Computed values

[r²SCAN+U] MoNbCa2O6 in P21/c: unit cell volume = 244.6 Å³, number of atoms in the cell = 20, volume per atom = 12.23 Å³
[HISS+SOC] L12 AlPt3: unit cell volume (Z = 1) = 57.65 Å³
[r²SCAN+D3(BJ)] C26H8Br2F14N2O4 in P-1: unit cell volume = 635.3 Å³, number of atoms in the cell = 56
[optB88-vdW] CuGe in P6/mmm: unit cell volume = 101.7 Å³, number of formula units Z = 3, volume per atom = 16.95 Å³
[SevenNet-l3i5 (machine-learned potential)] PdPtGeSi in Pm: unit cell volume = 128.6 Å³, number of formula units Z = 2
[PBEsol] HfTiVTa2C5 in Pm: unit cell volume = 211.6 Å³, number of formula units Z = 2
[r2SCAN] CaO2 in I4/mmm: unit cell volume (Z = 2) = 71.94 Å³, volume per atom = 11.99 Å³
[PET-MAD-S 1.6 (machine-learned potential)] Ca2BaP2 in P-3m1: unit cell volume (5 atoms) = 154.4 Å³